Q: What does LDA give for MoReTe4 (P-6m2)?
A: The net magnetic moment is 0.00 μB per formula unit.

Task: estimate the r2SCAN result for Ta2VCo3 (P6_3/mmc) (remark: the magnetic order is undecided).
Answer: net magnetic moment 1.27 μB per formula unit

Task: estimate the vdW-DF-cx result for CoSnCl6 (R-3) (remark: another spin order may be lower).
Answer: net magnetic moment 3.00 μB per formula unit

Task: estimate the rev-vdW-DF2 result for Sr2NiCu (P6_3/mmc).
Answer: net magnetic moment 0.00 μB per formula unit

Q: What does r2SCAN give for Zr2GaGeN (P3m1)?
A: The net magnetic moment is 0.00 μB per formula unit.

Q: What does HSE06 give for CoMnV2O7 (C2) (remark: another spin order may be lower)?
A: The net magnetic moment is 8.00 μB per formula unit.

Q: What does r2SCAN+D4 give for Cl2·2H2O (P2_1/c)?
A: The net magnetic moment is 0.00 μB per formula unit.

Task: estimate the r2SCAN result for full-Heusler Ru2MnGe.
Answer: net magnetic moment 0.00 μB per formula unit